First-principles data

vdW-DF-C09 gives CaPbSe2 (P4/mmm) (remark: doubtful) an energy relative to the composition-weighted average of CaSe and PbSe in their Fm-3m forms of 15.85 meV per atom.